First-principles data

Task: estimate the r2SCAN+D4 result for C3HN2Br2 (P-1) (no spin).
Answer: density 2.59 g/cm³

Task: estimate the PW91 result for NaCl.
Answer: hole mass (harmonic mean over directions) 1.305 m_e

Q: What does DFT (r2SCAN) give for monoclinic Hg$_{4}$S$_{3}$ (C2, #5)?
A: The calculated band gap is 1.60 eV.

Q: What does DFT-PBEsol give for NaN3 (R-3m) (+3% uniaxial strain along [11-20]) (remark: doubtful: the cells may differ in a second way, such as a distortion that only some of them made, so their differences needn't come from the stated change)?
A: The volume is 14.5 Å³ per atom.

Task: estimate the DFT (r2SCAN) result for Gd2S3-type Y$_{2}$O$_{3}$.
Answer: hole mass in the heaviest direction 4.11 mₑ, holes' distance to the next band at their edge 0.04 eV, electrons' least distance to the next band, among the states near their edge 0.49 eV, holes' least distance to the next band, among the states near their edge 0.00 eV, distance from the electrons' edge to the other spin's 0.00 eV and distance from the holes' edge to the other spin's 0.00 eV

Task: estimate the r2SCAN linear response result for monoclinic Fe$_{2}$O$_{3}$ (C2, #5) (transition: Curie).
Answer: Curie-Weiss temperature by linear response -1496 K
In experiments on Fe2O3 (α (haematite), R-3c), the Curie-Weiss temperature is -3000 K (very approximate, Curie-Weiss law poorly obeyed).

Task: estimate the DFT (r2SCAN) result for brannerite-type CuV$_{2}$O$_{6}$ (C2/m, #12).
Answer: net moment 0.00 μB per atom

Q: What does DFT (LDA) give for trigonal ordered Hg$_{0.5}$Zn$_{0.5}$S (P3m1, #156)?
A: The hole mass (harmonic mean over directions) is 0.146 m_e.

Q: What does Boltzmann equation in r2SCAN give for cubic Cu$_{2}$O (Pn$\bar{3}$m, #224)?
A: The mean lattice thermal conductivity in r2SCAN at 300 K is 3.84 W/(m K).
Experimentally, Cu2O (Pn-3m) has a thermal conductivity of 0.0558 W/(cm K) (299.6 K, 99.96% pure, large single crystal).

Q: What does r2SCAN+U give for trigonal RaFeO$_{3}$ (P$\bar{3}$m1, #164)?
A: The density is 7.36 g/cm³ and the energy above competing phases is 48 meV/atom.

Q: What does DFT (r2SCAN) give for tetragonal NaAu$_{4}$In$_{4}$ (I422, #97)?
A: The density is 9.11 g/cm³, the energy above competing phases is 92 meV/atom, the cohesive energy is 2.95 eV/atom and the states at Fermi level is 0.22 per eV per atom.

Task: estimate the r2SCAN+rVV10 result for rhombohedral AgMnCl$_{3}$ (R3c, #161).
Answer: density 4.14 g/cm³, energy above competing phases 15 meV/atom and cohesive energy 3.37 eV/atom

Q: What does PET-OMAD-S (machine-learned potential) give for rock salt SrS (Fm$\bar{3}$m, #225) (at 2 GPa) (remark: without LO-TO splitting)?
A: The top optical phonon is 197 cm⁻¹.
In the lab, SrS (Fm-3m) at ambient pressure shows a zone-centre TO phonon of 185 cm⁻¹.

Q: What does hybrid DFT (HSE06) give for rhombohedral Bi$_{2}$FeAlO$_{6}$ (R$\bar{3}$, #148) (-2% biaxial strain in the (0001) plane)?
A: The calculated band gap is 3.08 eV.

Q: What does DFT-PBEsol give for tetragonal NbIr$_{2}$Al (P4/mmm, #123)?
A: The elastic constant C13 is 197.7 GPa, the elastic constant C33 is 403.5 GPa, the elastic constant C44 is 162.3 GPa, the Poisson's ratio (Hill average) is 0.279, the longitudinal speed of sound in a polycrystal is 5.605 km/s and the transverse speed of sound in a polycrystal is 3.101 km/s.

Q: What does r2SCAN+rVV10 give for tetragonal Ag$_{2}$ZnCl$_{4}$ (I$\bar{4}$2m, #121)?
A: The static permittivity is 6.9.